crystal  symmetry  case  functional  remark  result
cubic Nb2MoNi  Fm-3m  -  HSE06  -  calculated electronic band gap 0.00 eV
Pmmn Cu3Sn(001) on P21/c NdSe2(100)  -  -  r2SCAN+rVV10 with HSE06 band edges  this method failed a lab check: a barrier's change between two metals on one substrate; 4f levels left out  n-type Schottky barrier height -0.23 eV; p-type Schottky barrier height 0.67 eV
tetragonal Mn2HgCd  P4/mmm  double counting: following, bands: r2scan, kelvin: 600  r2SCAN+DMFT at 600 K  -  magnetic-ion share of the DMFT DOS at the gap edge where that share is smaller (0 if gapless or if a wide band sets the gap) 0.00 %
monoclinic InSbO4  P2_1/c  -  HSE06  -  calculated lowest direct bandgap 2.94 eV; calculated band gap in the presence of spin-orbit coupling 2.94 eV; calculated direct band gap with SOC 2.94 eV
LiSrGaAl2N4  P42/m  -  r2SCAN+rVV10  -  net magnetization 0.00 μ_B/atom
triclinic Hg2P2O7·2H2O  P-1  In substitutional on Hg, on the 2i (0.26, 0.64, 0.26) site  r2SCAN with HSE06 band edges  further charges may be stable  0–0 transition energy for hole capture starting from charge state 0 3.06 eV; relaxation energy for hole capture in charge state 0 1.32 eV; avg. phonon energy (h⁺ capture at q = 0) 60 meV; classical NMP hole-capture barrier (initial charge state 0) 0.58 eV; emission peak energy for radiative hole capture in charge state 0 1.74 eV; emission linewidth at room temperature for hole capture by the 0 charge state 0.73 eV
monoclinic BaZn2(PO4)2  P2_1/c  -  r2SCAN  -  highest principal lattice thermal conductivity (LTC) at room temperature from an r2SCAN phonon BTE calculation 1.34 W/mK
rhombohedral Sc2CrHfS6  R3  -  r2SCAN with spin–orbit coupling  -  m_L(Cr) with the spin axis along [1 −0.37 0.35] -0.031 μ_B